DFT results

Crystal, Space group, Theory, Remark, Result
AuPtY₂, "Fm3̄m, #225", DFT-PBE, -, cell volume 358.2 Å³; number of formula units Z 4
BiCr₄Mn₃O₁₂, "Im3̄, #204", r2SCAN+U, -, volume of the unit cell (40 atoms) 406.4 Å³
HfVN2, Pmmn, DFT-PBEsol, not the ground state; doubtful, unit cell volume (8 atoms) 80.14 Å³
BeTe3, P-421m, DFT-PBEsol, -, unit cell volume 232.5 Å³; number of formula units Z 2
B₂PSb, "Pmc2₁, #26", DFT-PBEsol, -, unit-cell volume 115.2 Å³; number of formula units Z 2; volume per atom 14.40 Å³
CoP, "Pnma, #62", DFT-r2SCAN, -, unit cell volume 90.40 Å³; number of formula units Z 4
Al₄Pd₂Sc₃, "P6̄, #174", DFT-PBEsol, -, unit cell volume (9 atoms) 157.7 Å³
CaH₆IrRb, "F4̄3m, #216", DFT-r2SCAN, -, volume of the unit cell (36 atoms) 462.2 Å³
As₃SeZr₂, "P4mm, #99", DFT-r2SCAN, -, cell volume (6 atoms) 117.1 Å³
NbFe4Au, F-43m, DFT-PBEsol, -, unit cell volume 301.5 Å³; number of formula units Z 4
C₁₉H₁₇NS₂, "P1̄, #2", r2SCAN+rVV10, -, volume of the conventional unit cell (78 atoms) 779.2 Å³
Lu₂NSn, "R3̄m, #166", DFT-r2SCAN, -, "volume of the conventional unit cell (hexagonal axes, 12 atoms) 227.6 Å³"